First-principles data

Q: What does WC give for H on the O site (4-fold site) in fergusonite YNbO$_4$ (1 in 16) (remark: doubtful: it includes the strain energy of another functional's geometry)?
A: The substitution energy is 5.32 eV.

Q: What does r2SCAN+U give for CsVOF$_3$ in Pbam?
A: The vibrational free energy (50 K) is 51 meV/atom, the vibrational free energy (100 K) is 47 meV/atom, the vibrational free energy (200 K) is 31 meV/atom, the vibrational free energy (298 K) is 5 meV/atom, the vibrational free energy (600 K) is -111 meV/atom and the vibrational free energy (1000 K) is -323 meV/atom.